{"formula": "CuHfGeSi", "sg": "P4/nmm, No. 129", "xc": "MS-B86bl", "unit-cell volume [Å³]": 124.1, "number of formula units Z": 2, "volume per atom [Å³]": 15.51}
{"formula": "MgH2OCl2", "sg": "Pnma, No. 62", "xc": "DFT (r2SCAN)", "unit-cell volume (Z = 4) [Å³]": 363.3}
{"formula": "Rb2VCl3F", "sg": "Immm", "xc": "DFT (PBEsol)", "remark": "not the ground state", "unit-cell volume (14 atoms) [Å³]": 339.2, "volume per atom [Å³]": 24.23}
{"formula": "Cd5S4Se", "sg": "Cm, No. 8", "xc": "Stillinger-Weber (force field)", "unit-cell volume [Å³]": 507.7, "number of formula units Z": 2}